Computed values

* Sn4Sb3Te (Cmmm), substitutional I on the Te site (ITe), site fraction 1/4: r²SCAN ΔE_sub -0.10 eV